K3As (potassium arsenide) [P63/mmc] was studied in HSE06 with spin–orbit coupling, where its Seebeck coefficient S of the undoped material at 600 K equals -482 μV K⁻¹ and its Seebeck coefficient S of the undoped material at 900 K equals -313 μV K⁻¹.
BaTl2 intermetallic [P63/mmc] was studied in r²SCAN with spin–orbit coupling (remark: The undoped crystal's own electrons and holes change the coefficient by 10 μV/K or more up to 10²⁰ per cm³ at 300 K, up to 10²⁰ at 600 K and up to 10²¹ at 900 K, and the second set's often at heavier doping and lower temperature too. Those values, of which some even have their sign reversed, hang on the overlap, and on giving electrons and holes the same relaxation time. r2SCAN can close a real gap. HSE06 gives these bands no gap), where its a-axis Seebeck coefficient αa (undoped, T = 300 K) equals 7 μV K⁻¹, its a-axis Seebeck coefficient αa (undoped, T = 600 K) equals -13 μV K⁻¹, its a-axis Seebeck coefficient αa (undoped, T = 900 K) equals -27 μV K⁻¹, its intrinsic Scc(600 K) equals -71 μV K⁻¹ and its intrinsic Scc(900 K) equals -64 μV K⁻¹.